{"compound": "Rb3Tm2ScTe6", "space_group": "C2/m", "method": "r²SCAN+rVV10", "cell volume (24 atoms) [Å³]": 841.7, "volume per atom [Å³]": 35.07}
{"compound": "Pb3CdTe4", "space_group": "I4/mmm", "method": "GFN1-xTB (tight binding)", "cell volume (32 atoms) [Å³]": 955.6}
{"compound": "Ba2ZrWO6", "space_group": "I4/mmm", "method": "r²SCAN+U", "cell volume [Å³]": 285.4, "number of formula units Z": 2}
{"compound": "Ga3P4", "space_group": "Cmc21", "method": "r²SCAN+rVV10", "cell volume (56 atoms) [Å³]": 1102, "volume per atom [Å³]": 19.67}
{"compound": "PdRh3", "space_group": "Pm-3m", "method": "PBEsol", "cell volume [Å³]": 55.02, "number of formula units Z": 1, "volume per atom [Å³]": 13.76}
{"compound": "TaVO5", "space_group": "Pm", "method": "PBE", "cell volume (Z = 1) [Å³]": 90.31}
{"compound": "Ra2BiNbO6", "space_group": "R-3", "method": "HSE06", "cell volume (hexagonal axes, Z = 3) [Å³]": 484.8, "volume per atom [Å³]": 16.16}
{"compound": "Np3Se4", "space_group": "I-43d", "method": "MACE-MPA-0 (machine-learned potential)", "cell volume (28 atoms) [Å³]": 655.7}
{"compound": "WVSn2S8", "space_group": "C2/m", "method": "PBEsol", "cell volume [Å³]": 520.6, "number of atoms in the cell": 24}
{"compound": "BiCrF6", "space_group": "R-3", "method": "r²SCAN+rVV10", "cell volume (hexagonal axes, 24 atoms) [Å³]": 332.6}
{"compound": "C15H8ClFO2", "space_group": "P-1", "method": "r²SCAN+rVV10", "cell volume [Å³]": 564.3, "number of formula units Z": 2}
{"compound": "Sn2Ge3", "space_group": "Imm2", "method": "HSE06", "cell volume [Å³]": 552.1, "number of formula units Z": 4}
{"compound": "La6AlInC2", "space_group": "Fm-3m", "method": "r²SCAN", "cell volume [Å³]": 1149, "number of formula units Z": 4, "volume per atom [Å³]": 28.73}
{"compound": "LaCu3", "space_group": "R-3m", "method": "LDA", "cell volume (hexagonal axes) [Å³]": 210.2, "number of atoms in the cell": 12}
{"compound": "Ti2Pt2Ni2InAl", "space_group": "P-4m2", "method": "optB88-vdW", "cell volume (8 atoms) [Å³]": 119.7, "volume per atom [Å³]": 14.96}
{"compound": "YCo2CP", "space_group": "Cmcm", "method": "r²SCAN", "cell volume [Å³]": 250.8, "number of atoms in the cell": 20}